Crystal; Space group; Case; Theory; Remark; Result
FrAuUTe3; Cmcm; -; r2SCAN+rVV10; -; average volume per atom 36.0 Å^3/atom
PdRh2Se4; C2/m; -; r²SCAN; -; average volume per atom 19.3 Å^3/atom
Sc4Ni2Rh; R-3m; -; r²SCAN; -; "Vzz at the Ni nucleus -0.83 ×10²¹ V/m²; Ni quadrupolar asymmetry parameter ηQ 0.00; absolute value of eQV_zz/h at the nickel nucleus 3.24 MHz; frequency of the uppermost Ni NQR line 1.62 MHz; Vzz at the Rh nucleus 0.01 ×10²¹ V/m²"
RbPb2PuCl8; P-1; -; r2SCAN+U; -; "Pu spin moment magnitude (with SOC) 4.55 Bohr magnetons; total ms (with SOC) 4.85 μB per formula unit"
PrCuCd; P-62m; -; r²SCAN; -; "average atomic basin volume of praseodymium from Bader analysis 22.5 Å3; average atomic basin volume of copper from Bader analysis 20.8 Å3; average atomic basin volume of cadmium from Bader analysis 24.5 Å3"
Cs2CuPuI6; C2/m; -; r2SCAN+rVV10; -; "electron effective mass along the b axis 12 m_0; electron effective mass along [001] 13 m_0"
AlTaO4; I41md; point defect Al_Ta; HSE06; further charges may be stable; "double acceptor level (1−/2−) above Ev 1.11 eV; double acceptor level (1−/2−) below Ec 3.16 eV"
TiSn2Se6; C2/m; -; r2SCAN+rVV10; -; "G 18.6 GPa; modulus of elasticity 46.7 GPa; Poisson's ratio ν 0.26; density 5.50 g/cc; bulk modulus of elasticity 25.8 GPa; universal anisotropy index A^U 4.5"
Cu2GeP2; I-42d; -; PET-OMat-S (machine-learned potential); -; formation energy from the elements 0.00 eV atom⁻¹
Au2Zn4Ga; C2/m; -; r²SCAN; -; "spectral width of the indefinite-permittivity range 0.00 eV; average interband dielectric loss factor ε″ over the 800–2500 nm band 48"
BaCuB2O5; C2; -; r²SCAN; -; "onset of opposite-spin states below the top of the valence band 0.29 eV; opposite-spin CBM relative to the overall CBM 2.35 eV"
ScZrMn4; F-43m; -; r²SCAN; -; "3d orbital population per Sc atom (occupied states) 1.9; centre of gravity of the occupied Sc 3d states with respect to the Fermi energy -1.58 eV; 4d orbital population per Zr atom (occupied states) 3.3; centre of gravity of the occupied Zr 4d states with respect to the Fermi energy -1.74 eV; 3d orbital population per Mn atom (occupied states) 5.7; centre of gravity of the occupied Mn 3d states with respect to the Fermi energy -2.88 eV"